1. Co2 Ge2 Pd1 [P4/mbm]: PBEsol+DMFT Sommerfeld coefficient γ 10.180 mJ/(mol K²)
2. VNb2W3 [P4/mmm]: PBEsol+DMFT Sommerfeld coefficient γ 10.608 mJ/(mol K²)
3. Hf1 Nb1 Te6 V1 [P3m1]: PBEsol+DMFT Sommerfeld coefficient γ 28.530 mJ/(mol K²)
4. C1 Fe1 La1 N1 [P4/nmm]: PBEsol+DMFT Sommerfeld coefficient γ 4.928 mJ/(mol K²)